Simulation summary

## trigonal Nb2LaBa3O9 (P-3m1)
r2SCAN results
energy above hull: 34 meV/atom
cohesive energy: 6.43 eV/atom
states at Fermi level: 0.28 per eV per atom
unenhanced Sommerfeld coefficient: 9.8 mJ/(mol K²)
density: 6.25 g/cm³

## tetragonal Al2Pd9V (P4/mmm)
r2SCAN results
energy above hull: 16 meV/atom
cohesive energy: 4.58 eV/atom
states at Fermi level: 0.58 per eV per atom
unenhanced Sommerfeld coefficient: 16.4 mJ/(mol K²)
density: 10.16 g/cm³

## CrGe (P213)
PBEsol+DMFT results
electronic heat capacity coefficient γ: 19.934 mJ/(mol K²)

## trigonal Au2Ca3As (P-3m1)
r2SCAN results
energy above hull: 68 meV/atom
cohesive energy: 3.65 eV/atom
states at Fermi level: 0.40 per eV per atom
unenhanced Sommerfeld coefficient: 5.64 mJ/(mol K²)
density: 6.90 g/cm³
formation energy with spin-orbit coupling: -0.982 eV/atom

## rhombohedral dicalcium nitride (Ca2N) (R-3m)
r2SCAN+rVV10 results
isochoric heat capacity (50 K): 9.9 J/(mol K)
isochoric heat capacity (100 K): 31.5 J/(mol K)
isochoric heat capacity (200 K): 56.4 J/(mol K)
isochoric heat capacity (298 K): 65.1 J/(mol K)
isochoric heat capacity (600 K): 72.3 J/(mol K)
isochoric heat capacity (1000 K): 73.8 J/(mol K)

## BaSr2Mg3 (P4/mmm)
r2SCAN results
energy above hull: 41 meV/atom
cohesive energy: 1.84 eV/atom
states at Fermi level: 0.82 per eV per atom
unenhanced Sommerfeld coefficient: 11.58 mJ/(mol K²)
density: 2.77 g/cm³

## orthorhombic Pt2FeHf6 (Amm2)
r2SCAN results
energy above hull: 97 meV/atom
cohesive energy: 6.53 eV/atom
states at Fermi level: 0.86 per eV per atom
unenhanced Sommerfeld coefficient: 18.27 mJ/(mol K²)
density: 14.7 g/cm³
formation energy with spin-orbit coupling: -0.517 eV/atom

## tetragonal Ti2YAs3 (I4/mmm), lattice parameters set to YSc2As3 values
PBEsol+DMFT results
electronic heat capacity coefficient γ: 19.104 mJ/(mol K²)

## monoclinic Au2CuLa8 (C2/m)
r2SCAN results
energy above hull: 15 meV/atom
cohesive energy: 4.20 eV/atom
states at Fermi level: 0.90 per eV per atom
unenhanced Sommerfeld coefficient: 23.2 mJ/(mol K²)
density: 7.75 g/cm³
formation energy with spin-orbit coupling: -0.375 eV/atom

## orthorhombic Al5La (Cmmm)
r2SCAN results
energy above hull: 164 meV/atom
cohesive energy: 3.81 eV/atom
states at Fermi level: 0.30 per eV per atom
unenhanced Sommerfeld coefficient: 4.26 mJ/(mol K²)
density: 3.78 g/cm³

## pyrochlore yttrium pyrogermanate (Y2Ge2O7)
r2SCAN, harmonic results
ratio of the lowest phonon gap's upper edge to its lower (1 if there is no gap) by r2SCAN: 1
zero-point energy by r2SCAN: 72.1 meV per atom
vibrational entropy at 298 K by r2SCAN: 184 J/(mol K)

## a-Sb–Se–S (23 at.% Sb, 51 at.% Se and 26 at.% S)
r2SCAN+rVV10 results
remark: a learned potential made the glass
vibrational entropy at 300 K: 5.04 k_B per atom
zero-point energy: 27.1 meV/atom